compound  symmetry  method  remark  result
InPSSe3  #1  r2SCAN+rVV10 and r2SCAN  signs depend on the cell's orientation  piezoelectric charge coefficient d31 5.7 pC/N; piezoelectric charge coefficient d32 -4.0 pC/N; piezoelectric charge coefficient d33 -2.6 pC/N; piezoelectric charge coefficient d34 0.4 pC/N; piezoelectric charge coefficient d35 3.7 pC/N; piezoelectric charge coefficient d36 -11.5 pC/N
AsBrHg3Se4  #186  r2SCAN+rVV10 and r2SCAN  signs depend on the cell's orientation  piezoelectric charge coefficient d15 0.3 pC/N; piezoelectric charge coefficient d31 -0.6 pC/N; piezoelectric charge coefficient d33 6.5 pC/N
P2S6SbTl  #4  r2SCAN+rVV10 and r2SCAN  signs depend on the cell's orientation  piezoelectric charge coefficient d34 5.3 pC/N; piezoelectric charge coefficient d36 -5.3 pC/N
Al4P6S18  #5  r2SCAN+rVV10 and r2SCAN  signs depend on the cell's orientation  piezoelectric charge coefficient d34 1.0 pC/N; piezoelectric charge coefficient d36 -0.1 pC/N
vanadyl molybdate (VMoO5)  #8  r2SCAN+U+rVV10 and HSE06  signs depend on the cell's orientation  piezoelectric charge coefficient d31 3.7 pC/N; piezoelectric charge coefficient d32 2.0 pC/N; piezoelectric charge coefficient d33 -10.2 pC/N; piezoelectric charge coefficient d35 -1.5 pC/N
BaMgNbO6Y  #1  r2SCAN  signs depend on the cell's orientation  piezoelectric charge coefficient d11 -0.5 pC/N; piezoelectric charge coefficient d12 -0.1 pC/N; piezoelectric charge coefficient d13 -0.2 pC/N; piezoelectric charge coefficient d14 0.8 pC/N; piezoelectric charge coefficient d15 0.7 pC/N; piezoelectric charge coefficient d16 -1.3 pC/N
Cu2GeO3  Cc  r2SCAN  signs depend on the cell's orientation  piezoelectric charge coefficient d31 -3.6 pC/N; piezoelectric charge coefficient d32 1.3 pC/N; piezoelectric charge coefficient d33 2.5 pC/N; piezoelectric charge coefficient d35 7.5 pC/N
O5SnSr2Zn  #36  r2SCAN  signs depend on the cell's orientation  piezoelectric charge coefficient d15 0.6 pC/N; piezoelectric charge coefficient d24 -1.3 pC/N; piezoelectric charge coefficient d31 1.4 pC/N; piezoelectric charge coefficient d32 -7.7 pC/N; piezoelectric charge coefficient d33 30.7 pC/N